YRhGa [Pnma] by DFT (PBEsol) => ω_log 11.6 meV, clean-limit London penetration depth 66 nm, ξ_clean 296 nm, relative width of the superconducting gap distribution on the Fermi surface 41 %, electron–phonon coupling constant times mean square phonon energy 112 meV²